Simulation summary

Compound, Symmetry, Functional, Remark, Total magnetic moment [μB per formula unit]
WSb2Se5, C2, r2SCAN+rVV10, -, 0.00
sodium orthothiosilicate, "P-421c, tetragonal", r²SCAN, -, 0.00
Sn2O4Se, P-3m1, r2SCAN+rVV10, the magnetic order is undecided, 0.46
Eu4 O1 Sb2, "I4/mmm, tetragonal", optB86b-vdW+U, -, 28.00
MnFe2Co4Ni2, P3m1, PBEsol, doubtful; another spin order may be lower, 9.99
Er2 O1 S2, "P21/c, monoclinic", r²SCAN, 4f moments left out, 0.00
Co5 Si3 U1, "P4/mmm, tetragonal", PBEsol+SOC, doubtful; another spin order may be lower, 3.55
Cu5 Ni1 Ti4, "P4/mmm, tetragonal", PBEsol, another spin order may be lower, 2.63
Ga1 Hf2 Mn2, "P4/mbm, tetragonal", r²SCAN, -, 5.23
PrAgO3, R-3c, HSE06, another spin order may be lower, 1.78
B4 Li6 Ni1 O10, "P-1, triclinic", r²SCAN, another spin order may be lower, 2.00
CaIr2H4, I41/a, r²SCAN, -, 0.00
Na2 P1 Pd1, "R3m, rhombohedral", PBEsol, -, 0.00
F2 Gd1 H2 N1, "P21/m, monoclinic", r2SCAN+rVV10, the magnetic order is undecided, 7.00
As1 P4 Y1, "P21/m, monoclinic", r²SCAN, -, 0.00
Sn2 Ti1 V5, "P-4m2, tetragonal", r²SCAN, -, 0.85
rutile-type cobalt(II) fluoride, -, vdW-DF-cx, other calculations of this phase find no net moment, 3.0
CsRu2P2, I4/mmm, r2SCAN+rVV10, -, 0.00
B1 Hf1 O5 Rh1, "Cc, monoclinic", r²SCAN, -, 0.00
SrCa15Cu16O32, I4/mmm, r2SCAN+U, -, 0.00
Cs2La3YCl14, Cmcm, r2SCAN+rVV10, -, 0.00
Mg3 N9 Nb2 Ti4, "I41/a, tetragonal", r²SCAN, -, 0.00
Ba4 Pt1 Zn3, "Pmm2, orthorhombic", r²SCAN, -, 0.00
Cu3 Hf1 Mn1 Zn1, "R3m, rhombohedral", LAK, not the ground state, 3.90